First-principles data

[a learned potential, which relaxed it where DFT didn't] Mg3GeTe [P3m1]: MLIP-optimized volume = 24.62 Å3/atom, MLIP formation energy of the MLIP-relaxed structure = -0.511 eV atom⁻¹, energy above hull after MLIP-only relaxation = 115 meV per atom
[a learned potential, which relaxed it where DFT didn't] MgZnMo3N5 [P63mc]: MLIP-optimized volume = 9.68 Å3/atom, MLIP formation energy of the MLIP-relaxed structure = -0.555 eV atom⁻¹, energy above hull after MLIP-only relaxation = 56 meV per atom
[a learned potential, which relaxed it where DFT didn't] LaBeSi [P63/mmc]: MLIP-optimized volume = 20.00 Å3/atom, MLIP formation energy of the MLIP-relaxed structure = -0.624 eV atom⁻¹, energy above hull after MLIP-only relaxation = -43 meV per atom
[the learned potential PET-OMATPES, at its own relaxed structure and not DFT's] GdCu2I5 [C2/c]: MLIP-optimized volume = 35.05 Å3/atom, MLIP formation energy of the MLIP-relaxed structure = -0.905 eV atom⁻¹, energy above hull after MLIP-only relaxation = 39 meV per atom